Computed values

| Crystal | Space group | Case | Functional | Conduction-band effective mass [m₀] |
|---|---|---|---|---|
| Ra4Mn3AmO12 | R-3m | - | r²SCAN+U | 43.00 |
| Pb2BaTe3 | #164 | (0001) in-plane biaxial strain of +1% | AM05 | 0.18 |
| InGaAl2Sb4 | P-4m2 | - | vdW-DF3-opt2 | 0.03 |
| Sb3Cl14Br | #87 | - | hybrid DFT (HSE06) | 0.40 |
| C2H5N3O4S2 | #19 | - | r²SCAN+rVV10 | 7.90 |
| HoLaK2S4 | #10 | - | r²SCAN+rVV10 | 0.64 |
| Sr2SiSe4 | #62 | - | r²SCAN+rVV10 | 0.95 |
| ScNb3P6O24 | #146 | - | DFT (r2SCAN) | 7.20 |